Rb2Se5 in P212121 was studied in r2SCAN+rVV10, where its mean Rb Bader volume equals 27.6 Å^3 and its mean Se Bader volume equals 32.8 Å^3.